{"compound": "Y3LuCo4", "space_group": "Cm", "system": "at 7.5 GPa", "method": "PBEsol", "lowest zone-centre optic mode frequency (negative when imaginary) [1/cm]": 90.06}
{"compound": "Al₃AsGaSb₃", "space_group": "Pmm2", "system": "under biaxial strain of +1.5% in the (100) plane, other dimensions fixed", "method": "PBEsol", "lowest zone-centre optic mode frequency (negative when imaginary) [1/cm]": 59.36}
{"compound": "magnesium silver arsenide MgAgAs", "space_group": "P4/nmm", "system": "in the MgAgSb lattice", "method": "r2SCAN", "lowest zone-centre optic mode frequency (negative when imaginary) [1/cm]": -54.71}
{"compound": "Bi₂O₂S", "space_group": "P-3m1", "system": "biaxially strained by -1% in the (0001) plane", "method": "PBEsol", "lowest zone-centre optic mode frequency (negative when imaginary) [1/cm]": 71.17}
{"compound": "strontium osmium oxide SrOs₂O₆", "space_group": "P-31m", "system": "biaxially strained by +0.5% in the (0001) plane", "method": "SevenNet-l3i5 (machine-learned potential)", "lowest zone-centre optic mode frequency (negative when imaginary) [1/cm]": 99.19}
{"compound": "gamma-CuTi", "space_group": "P4/nmm", "system": "biaxially strained by -1.2% in the (100) plane", "method": "r2SCAN", "lowest zone-centre optic mode frequency (negative when imaginary) [1/cm]": 179.9}
{"compound": "MgBeZn4Se6", "space_group": "P3m1", "method": "r2SCAN", "lowest zone-centre optic mode frequency (negative when imaginary) [1/cm]": 31.96, "orientation-averaged phonon thermal conductivity at room temperature [W/m-K]": 10.73, "lattice thermal conductivity perpendicular to the c axis at room temperature [W/m-K]": 12.13, "average κ_L at room temperature (isotopically pure) [W/m-K]": 11.20}
{"compound": "magnesium lead tin selenide MgPb₂Sn₂Se₅", "space_group": "Imm2", "method": "PBEsol", "lowest zone-centre optic mode frequency (negative when imaginary) [1/cm]": -34.03}
{"compound": "ScGaWO6", "space_group": "P-31c", "method": "r2SCAN", "lowest zone-centre optic mode frequency (negative when imaginary) [1/cm]": 60.97}
{"compound": "strontium aluminum gallium oxide Sr₄AlGa₃O₁₀", "space_group": "Fmm2", "method": "MACE-MPA-0 (machine-learned potential)", "lowest zone-centre optic mode frequency (negative when imaginary) [1/cm]": -65.72}
{"compound": "gamma′-AlNi₃", "space_group": "Pm-3m", "system": "+2% strain along [001], no Poisson relaxation", "method": "r2SCAN", "lowest zone-centre optic mode frequency (negative when imaginary) [1/cm]": 208.9}
{"compound": "intermetallic BaAgAl₂", "space_group": "R-3m", "method": "PET-OMat-S (machine-learned potential)", "lowest zone-centre optic mode frequency (negative when imaginary) [1/cm]": 64.57}
{"compound": "D022 Al₃V", "system": "+4.5% [100]/[001] shear strain", "method": "PET-OMat-S (machine-learned potential)", "lowest zone-centre optic mode frequency (negative when imaginary) [1/cm]": 217.9}
{"compound": "SrMg4Sc", "space_group": "F-43m", "method": "r2SCAN", "lowest zone-centre optic mode frequency (negative when imaginary) [1/cm]": 120.0}
{"compound": "NaInSe2", "space_group": "P-3m1", "system": "-2% biaxial strain in the (0001) plane", "method": "r2SCAN", "lowest zone-centre optic mode frequency (negative when imaginary) [1/cm]": 106.8, "average electronic part of the relative permittivity": 6.495, "zero-frequency electronic refractive index (directional average)": 2.549}
{"compound": "Rh2AgCu3", "space_group": "P4/mmm", "method": "PBEsol", "lowest zone-centre optic mode frequency (negative when imaginary) [1/cm]": 85.00}
{"compound": "Be2SSe", "space_group": "I-42d", "system": "at 15 GPa", "method": "PBEsol", "lowest zone-centre optic mode frequency (negative when imaginary) [1/cm]": 149.9, "orientation-averaged phonon thermal conductivity at room temperature [W/m-K]": 86.39, "lattice thermal conductivity perpendicular to the c axis at room temperature [W/m-K]": 86.92, "κ_ph ∥ c at room temperature [W/m-K]": 85.33, "average κ_L at room temperature (isotopically pure) [W/m-K]": 111.4}
{"compound": "Ga₂Se₃TeTl₂", "space_group": "R3m", "system": "biaxially strained by +1.6% in the (0001) plane", "method": "r2SCAN+D3(BJ)", "lowest zone-centre optic mode frequency (negative when imaginary) [1/cm]": 17.22}
{"compound": "zinc oxide ZnO₂", "space_group": "Pa-3", "system": "biaxially strained by +1% in the (110) plane", "method": "r2SCAN", "lowest zone-centre optic mode frequency (negative when imaginary) [1/cm]": 129.6, "average electronic part of the relative permittivity": 3.797, "zero-frequency electronic refractive index (directional average)": 1.949}
{"compound": "rock-salt InN", "space_group": "Fm-3m", "system": "+4.5% [110]/[001] shear strain", "method": "MACE-MPA-0 (machine-learned potential)", "lowest zone-centre optic mode frequency (negative when imaginary) [1/cm]": 210.5}
{"compound": "sodium copper vanadium selenide NaCu₂VSe₄", "space_group": "P-42m", "system": "in the AgCu₂VSe₄ lattice", "method": "HISS+SOC", "lowest zone-centre optic mode frequency (negative when imaginary) [1/cm]": 22.38}
{"compound": "CuGa4AlTe8", "space_group": "P-42m", "method": "HSE06", "lowest zone-centre optic mode frequency (negative when imaginary) [1/cm]": 44.83}
{"compound": "vanadium tantalum germanide VTaGe₄", "space_group": "C2/m", "method": "HSE12s", "lowest zone-centre optic mode frequency (negative when imaginary) [1/cm]": 133.6}
{"compound": "SSiTe", "space_group": "R-3m", "method": "HSE06+D3(BJ)", "lowest zone-centre optic mode frequency (negative when imaginary) [1/cm]": 30.36}
{"compound": "Sc2ZrGaC", "space_group": "P4/mmm", "method": "MACE-MPA-0 (machine-learned potential)", "lowest zone-centre optic mode frequency (negative when imaginary) [1/cm]": 106.3}
{"compound": "barium indium oxide Ba₃InO", "space_group": "Pm-3m", "method": "SevenNet-l3i5 (machine-learned potential)", "lowest zone-centre optic mode frequency (negative when imaginary) [1/cm]": 41.12}
{"compound": "hafnium zirconium lead selenide Hf₂ZrPbSe₈", "space_group": "P3m1", "method": "r2SCAN+D3(BJ)", "lowest zone-centre optic mode frequency (negative when imaginary) [1/cm]": 12.96}
{"compound": "FePSe", "space_group": "Pmn21", "method": "MACE-MPA-0 (machine-learned potential)", "remark": "doubtful: it relaxed to a cell whose proportions differ from the given one's by over 8%", "lowest zone-centre optic mode frequency (negative when imaginary) [1/cm]": 129.2}
{"compound": "intermetallic ScCdPt₄", "space_group": "F-43m", "method": "r2SCAN", "lowest zone-centre optic mode frequency (negative when imaginary) [1/cm]": -40.55}
{"compound": "cubic double perovskite AlO₆Sr₂Ta", "system": "-2.4% strain applied along the [001] axis", "method": "BEEF-vdW", "lowest zone-centre optic mode frequency (negative when imaginary) [1/cm]": -45.65}
{"compound": "Ca2La4Sn2CN", "space_group": "I4/mmm", "method": "HISS", "lowest zone-centre optic mode frequency (negative when imaginary) [1/cm]": 38.26}
{"compound": "thallium barium tin telluride Tl₂BaSn₂Te₄", "space_group": "C2/m", "system": "-1.5% strain applied along the [010] axis", "method": "PBEsol", "lowest zone-centre optic mode frequency (negative when imaginary) [1/cm]": 23.35}